First-principles data

Crystal & Space group & Functional & Result \\
\hline
orthorhombic MgCd₂Te₃ & #44 & SCAN & volume of the conventional unit cell 411.6 Å³; number of formula units Z 2; volume per atom 34.30 Å³ \\
monoclinic LaAlSeS & #6 & LC-ωPBE+SOC & volume of the conventional unit cell (4 atoms) 93.43 Å³ \\
InGa3P3As & Amm2 & MACE-MPA-0+D3(BJ) (machine-learned potential) & volume of the conventional unit cell 356.5 Å³; number of formula units Z 2; volume per atom 22.28 Å³ \\
ceria (cerium dioxide) & - & PBEsol & volume of the conventional unit cell (Z = 4) 157.3 Å³ \\